Sc3Os4In (Im-3m) was studied in r²SCAN, where its unit cell volume (Z = 2) equals 264.0 Å³. Within SCAN, LaSn₃P₄ (#221) is found to have a cell volume (8 atoms) of 188.5 Å³.